Crystal  Symmetry  Theory  Remark  Formation energy from the elements [eV atom⁻¹]
Cu2CdGeS2Se2  Fmm2, no. 42  LDA  doubtful: it includes the strain energy of another functional's geometry  -0.35
AcPtBi  Pnma, no. 62  r²SCAN  -  -1.07